Crystal  Space group  Case  Theory  Result
chalcopyrite InGaP2  I-42d  Ga 2p3/2 core level  HSE06  binding energy with respect to the top of the valence band 1113.43 eV
cubic Pb<sub>7</sub>SnTe<sub>8</sub>  Fm-3m  Pb 4f core-level photoemission, reference: lead, in space group 225  r²SCAN  binding energy with respect to the top of the valence band 137.47 eV; binding energy shift ΔE<sub>B</sub> 0.57 eV; initial-state core-level shift 0.04 eV; final-state relaxation component of ΔBE 0.52 eV
rhombohedral AgInS<sub>2</sub>  R-3m  S 2p core-level photoemission, reference: 2H-TaS2, in space group 194  r²SCAN  binding energy with respect to the top of the valence band 160.83 eV; binding energy shift ΔE<sub>B</sub> 0.02 eV; initial-state core-level shift -0.16 eV; final-state relaxation component of ΔBE 0.18 eV
Sr2Sn  Pnma  Sr 3d5/2 core level  HSE06  binding energy with respect to the top of the valence band 132.59 eV
monoclinic CaV<sub>3</sub>O<sub>8</sub>  C2/m  Ca 2p3/2 core-level photoemission  r2SCAN+U  binding energy with respect to the top of the valence band 347.16 eV
double perovskite Ca<sub>2</sub>TiSiO<sub>6</sub>  -  Si 2p core-level photoemission, reference: silicon, in space group 227  r²SCAN  binding energy with respect to the top of the valence band 100.34 eV; binding energy shift ΔE<sub>B</sub> 1.55 eV; initial-state core-level shift -0.01 eV; final-state relaxation component of ΔBE 1.56 eV
In<sub>2</sub>Te<sub>5</sub>(I)  -  Te 3d5/2 core-level photoemission  HSE06  binding energy with respect to the top of the valence band 569.16 eV